DFT (r2SCAN) predicts that Ag3Cu in C2/m, monoclinic has a unscreened plasma energy of free electrons of 8.54 eV, a least unscreened plasma energy over polarisations of 8.39 eV, a plasmonic quality −ε1/ε2 at 633 nm of 7.0, a sunlight absorbed by an opaque piece of 13 %, a daylight through a 10 nm film of 56 % and a width of hyperbolic range of 0.00 eV.
DFT (r2SCAN) predicts that RhRuSc2 in Fm-3m, cubic has a unscreened plasma energy of free electrons of 6.46 eV, a lowest plasmon of 10.90 eV, a plasmonic quality −ε1/ε2 at 633 nm of 0.28, a sunlight absorbed by an opaque piece of 42 %, a daylight through a 10 nm film of 40 % and a mean interband ε2 from 800 to 2500 nm of 20.
DFT (r2SCAN) gives AlGa6Ag2 in R3, rhombohedral a unscreened plasma energy of free electrons of 7.14 eV, a least unscreened plasma energy over polarisations of 7.07 eV, a lowest plasmon of 13.01 eV, a plasmonic quality −ε1/ε2 at 633 nm of 1.3, a sunlight absorbed by an opaque piece of 16 % and a daylight through a 10 nm film of 11 %.
DFT (r2SCAN) gives AlCo3 in Fm-3m, cubic a unscreened plasma energy of free electrons of 6.97 eV, a lowest plasmon of 17.51 eV, a plasmonic quality −ε1/ε2 at 633 nm of 1.3, a sunlight absorbed by an opaque piece of 32 %, a daylight through a 10 nm film of 34 % and a mean interband ε2 from 800 to 2500 nm of 20.
DFT (r2SCAN) predicts that AuLa2O2 in I4/mmm, tetragonal has a unscreened plasma energy of free electrons of 3.24 eV, a least unscreened plasma energy over polarisations of 0.46 eV, a lowest plasmon of 1.67 eV, a width of clear window above plasmon of 0.24 eV, a sunlight absorbed by an opaque piece of 65 % and a daylight through a 10 nm film of 84 %.
DFT (r2SCAN) gives AuAg2Cu2Pd2 in C2/m, monoclinic a unscreened plasma energy of free electrons of 6.00 eV, a least unscreened plasma energy over polarisations of 5.64 eV, a plasmonic quality −ε1/ε2 at 633 nm of 0.60, a sunlight absorbed by an opaque piece of 32 %, a daylight through a 10 nm film of 31 % and a width of hyperbolic range of 0.00 eV.
DFT (r2SCAN) gives CuLaSi in Immm, orthorhombic a unscreened plasma energy of free electrons of 2.20 eV, a least unscreened plasma energy over polarisations of 1.81 eV, a lowest plasmon of 13.22 eV, a sunlight absorbed by an opaque piece of 51 %, a daylight through a 10 nm film of 28 % and a width of hyperbolic range of 0.00 eV.
DFT (r2SCAN) predicts that AuLa2 in C2/m, monoclinic has a unscreened plasma energy of free electrons of 3.11 eV, a least unscreened plasma energy over polarisations of 2.83 eV, a lowest plasmon of 10.87 eV, a plasmonic quality −ε1/ε2 at 633 nm of 0.72, a sunlight absorbed by an opaque piece of 32 % and a daylight through a 10 nm film of 26 %.
DFT (r2SCAN) gives Sn3Ti5 in P63/mcm, hexagonal a unscreened plasma energy of free electrons of 2.09 eV, a least unscreened plasma energy over polarisations of 1.74 eV, a lowest plasmon of 16.58 eV, a plasmonic quality −ε1/ε2 at 633 nm of 0.11, a sunlight absorbed by an opaque piece of 47 % and a daylight through a 10 nm film of 30 %.
DFT (r2SCAN) gives V2Ti4Si3C3 in C2/c, monoclinic a unscreened plasma energy of free electrons of 3.62 eV, a least unscreened plasma energy over polarisations of 2.67 eV, a lowest plasmon of 20.41 eV, a sunlight absorbed by an opaque piece of 46 %, a daylight through a 10 nm film of 27 % and a width of hyperbolic range of 0.00 eV.
DFT (r2SCAN) gives Sc2La2Ge2O in I4/mmm, tetragonal a unscreened plasma energy of free electrons of 2.13 eV, a least unscreened plasma energy over polarisations of 1.58 eV, a lowest plasmon of 13.30 eV, a sunlight absorbed by an opaque piece of 56 %, a daylight through a 10 nm film of 34 % and a width of hyperbolic range of 0.00 eV.
DFT (r2SCAN) gives Au6PtPd2 in C2/m, monoclinic a unscreened plasma energy of free electrons of 6.07 eV, a least unscreened plasma energy over polarisations of 5.56 eV, a plasmonic quality −ε1/ε2 at 633 nm of 0.57, a sunlight absorbed by an opaque piece of 33 %, a daylight through a 10 nm film of 28 % and a width of hyperbolic range of 0.00 eV.
DFT (r2SCAN) gives Al5Pd3Ca2 in Ibam, orthorhombic a unscreened plasma energy of free electrons of 3.52 eV, a least unscreened plasma energy over polarisations of 3.45 eV, a lowest plasmon of 13.80 eV, a plasmonic quality −ε1/ε2 at 633 nm of 0.74, a sunlight absorbed by an opaque piece of 36 % and a daylight through a 10 nm film of 36 %.
DFT (r2SCAN) predicts that CuScSi in P-62m, hexagonal has a unscreened plasma energy of free electrons of 2.18 eV, a least unscreened plasma energy over polarisations of 1.79 eV, a lowest plasmon of 16.79 eV, a sunlight absorbed by an opaque piece of 49 %, a daylight through a 10 nm film of 24 % and a width of hyperbolic range of 0.00 eV.
DFT (r2SCAN) gives Rh7V3 in C2/m, monoclinic a unscreened plasma energy of free electrons of 4.11 eV, a least unscreened plasma energy over polarisations of 3.51 eV, a lowest plasmon of 9.67 eV, a plasmonic quality −ε1/ε2 at 633 nm of 0.15, a sunlight absorbed by an opaque piece of 28 % and a daylight through a 10 nm film of 6 %.
DFT (r2SCAN) predicts that Ta2C (tantalum hemicarbide) in Pnnm, orthorhombic has a unscreened plasma energy of free electrons of 3.36 eV, a least unscreened plasma energy over polarisations of 3.22 eV, a lowest plasmon of 22.55 eV, a sunlight absorbed by an opaque piece of 47 %, a daylight through a 10 nm film of 25 % and a width of hyperbolic range of 0.00 eV.
DFT (r2SCAN) predicts that Pa3AcRb4O12 in Im-3m, cubic has a unscreened plasma energy of free electrons of 2.38 eV, a lowest plasmon of 1.26 eV, a width of clear window above plasmon of 0.47 eV, a sunlight absorbed by an opaque piece of 76 %, a daylight through a 10 nm film of 96 % and a mean interband ε2 from 800 to 2500 nm of 0.96.
DFT (r2SCAN) predicts that Mg3Rh5P2 in P4/mbm has a unscreened plasma energy of free electrons of 3.81 eV, a least unscreened plasma energy over polarisations of 2.12 eV, a lowest plasmon of 19.41 eV, a plasmonic quality −ε1/ε2 at 633 nm of 0.24, a sunlight absorbed by an opaque piece of 43 % and a daylight through a 10 nm film of 33 %.
DFT (r2SCAN) predicts that Zn2Ag3Sr3 in Cmcm, orthorhombic has a unscreened plasma energy of free electrons of 3.35 eV, a least unscreened plasma energy over polarisations of 2.55 eV, a lowest plasmon of 4.35 eV, a width of clear window above plasmon of 0.00 eV, a plasmonic quality −ε1/ε2 at 633 nm of 0.86 and a sunlight absorbed by an opaque piece of 30 %.
DFT (r2SCAN) predicts that Co2TiSi in Fm-3m has a unscreened plasma energy of free electrons of 2.98 eV, a lowest plasmon of 20.47 eV, a sunlight absorbed by an opaque piece of 55 %, a daylight through a 10 nm film of 25 % and a mean interband ε2 from 800 to 2500 nm of 9.0.
DFT (r2SCAN) predicts that ZnRhCa in Pnma, orthorhombic has a unscreened plasma energy of free electrons of 3.95 eV, a least unscreened plasma energy over polarisations of 3.31 eV, a lowest plasmon of 9.38 eV, a plasmonic quality −ε1/ε2 at 633 nm of 0.18, a sunlight absorbed by an opaque piece of 41 % and a daylight through a 10 nm film of 27 %.
DFT (r2SCAN) predicts that Ga6Ni4Ca in P-6m2, hexagonal has a unscreened plasma energy of free electrons of 5.05 eV, a least unscreened plasma energy over polarisations of 3.64 eV, a lowest plasmon of 14.39 eV, a plasmonic quality −ε1/ε2 at 633 nm of 0.54, a sunlight absorbed by an opaque piece of 33 % and a daylight through a 10 nm film of 28 %.
DFT (r2SCAN) gives In2ZnPt2NiZr3 in Amm2, orthorhombic a unscreened plasma energy of free electrons of 3.03 eV, a least unscreened plasma energy over polarisations of 0.97 eV, a lowest plasmon of 13.78 eV, a sunlight absorbed by an opaque piece of 44 %, a daylight through a 10 nm film of 18 % and a width of hyperbolic range of 0.48 eV.
DFT (r2SCAN) gives RhCoCaB2 in I-4m2, tetragonal a unscreened plasma energy of free electrons of 2.24 eV, a least unscreened plasma energy over polarisations of 1.70 eV, a lowest plasmon of 14.54 eV, a sunlight absorbed by an opaque piece of 52 %, a daylight through a 10 nm film of 40 % and a width of hyperbolic range of 0.00 eV.